Calculated properties

Cs2Pt2In (C2/m), (001) surface by r²SCAN+rVV10 -> surface energy per unit area 0.12 J m-2